When Ga3Al2As4Sb (R3m, #160) is calculated with DFT (r2SCAN), the conventional cell volume (hexagonal axes) is 722.1 Å³ and the number of formula units Z is 3. We ran DFT (LDA) on Nb (Fddd) and found that its unit cell volume is 139.5 Å³, its number of atoms in the cell is 8 and its volume per atom is 17.43 Å³. When TaNiP (Pnma) is calculated with DFT (r2SCAN), the unit-cell volume is 152.9 Å³ and the number of atoms in the cell is 12. We ran PET-OMAD-S+D3(BJ) (machine-learned potential) on HgHCl (P1) and found that its cell volume (Z = 2) is 123.5 Å³. We ran DFT (LDA) on KMgSb (P4/nmm, #129) and found that its unit cell volume (Z = 2) is 176.7 Å³. When Hf2Co2In (P4/mbm, #127) is calculated with DFT (r2SCAN), the cell volume (10 atoms) is 164.4 Å³. When TiMo5Al2 (P-4m2) is calculated with DFT-PBEsol, the unit cell volume is 119.9 Å³ and the number of atoms in the cell is 8. We ran SevenNet-0 (machine-learned potential) on PbTiO3 (C2/m) and found that its unit cell volume is 286.4 Å³ and its number of atoms in the cell is 20.